Computed values

Y3Sc [P63/mmc] was studied in r2SCAN, where its wavelength of the reflectance dip equals 740 nm and its dip reflectivity R_dip equals 49 %.

Mo3Al4Ge2 [C2] was studied in r2SCAN, where its wavelength of the reflectance dip equals 540 nm and its dip reflectivity R_dip equals 41 %.

Within r2SCAN, Sc2CuAg [P4/mmm] is found to have a wavelength of the reflectance dip of 490 nm and a dip reflectivity R_dip of 30 %.

LaScCu2As4 [P4mm] was studied in r2SCAN, where its wavelength of the reflectance dip equals 610 nm and its dip reflectivity R_dip equals 45 %.

Sr2RhPd4Sb3 [P-4m2] was studied in r2SCAN, where its wavelength of the reflectance dip equals 440 nm and its dip reflectivity R_dip equals 29 %.

ZrTiN2 [P4/mmm] was studied in r2SCAN, where its wavelength of the reflectance dip equals 420 nm and its dip reflectivity R_dip equals 10 %.

Mn2PtZn [F-43m] was studied in r2SCAN, where its wavelength of the reflectance dip equals 450 nm and its dip reflectivity R_dip equals 40 %.

Ti4InPN2 [P-6m2] was studied in r2SCAN, where its wavelength of the reflectance dip equals 470 nm and its dip reflectivity R_dip equals 49 %.

CuIn2Se4 [C2/m] was studied in r²SCAN+rVV10, where its wavelength of the reflectance dip equals 650 nm and its dip reflectivity R_dip equals 26 %.

CaZnSb2 [Pnma] was studied in r²SCAN+rVV10, where its wavelength of the reflectance dip equals 550 nm and its dip reflectivity R_dip equals 37 %.

AgMn4S8 [F-43m] was studied in r2SCAN, where its wavelength of the reflectance dip equals 540 nm and its dip reflectivity R_dip equals 34 %.

Cu2AuAsSe4 [I-42m] was studied in r2SCAN, where its wavelength of the reflectance dip equals 400 nm and its dip reflectivity R_dip equals 31 %.

La2Pd4GaAs3 [P-4m2] was studied in r2SCAN, where its wavelength of the reflectance dip equals 600 nm and its dip reflectivity R_dip equals 41 %.

Within r2SCAN, BaCu3Al2 [Cmcm] is found to have a wavelength of the reflectance dip of 460 nm and a dip reflectivity R_dip of 49 %.

Within r2SCAN, LaY2Rh2 [Cmcm] is found to have a wavelength of the reflectance dip of 420 nm and a dip reflectivity R_dip of 48 %.

La3Ge4 [Immm] was studied in r2SCAN, where its wavelength of the reflectance dip equals 580 nm and its dip reflectivity R_dip equals 40 %.

Sr2PdBi2 [C2/m] was studied in r²SCAN+rVV10, where its wavelength of the reflectance dip equals 660 nm and its dip reflectivity R_dip equals 35 %.

Within r2SCAN, Zr2Cd [I4/mmm] is found to have a wavelength of the reflectance dip of 520 nm and a dip reflectivity R_dip of 53 %.

Sr2PdPt3Bi4 [P-4m2] was studied in r²SCAN+rVV10, where its wavelength of the reflectance dip equals 480 nm and its dip reflectivity R_dip equals 36 %.

Within r2SCAN, Y5IrPd2 [Pbam] is found to have a wavelength of the reflectance dip of 460 nm and a dip reflectivity R_dip of 34 %.

Within r2SCAN, Hf3PdZn2 [P4mm] is found to have a wavelength of the reflectance dip of 550 nm and a dip reflectivity R_dip of 50 %.

Within r2SCAN, MgNiZn2 [I4/mmm] is found to have a wavelength of the reflectance dip of 660 nm and a dip reflectivity R_dip of 57 %.

Within r2SCAN, Mg5Ni [Pmma] is found to have a wavelength of the reflectance dip of 660 nm and a dip reflectivity R_dip of 73 %.

Sc2HfSe4 [C2/m] was studied in r2SCAN, where its wavelength of the reflectance dip equals 580 nm and its dip reflectivity R_dip equals 16 %.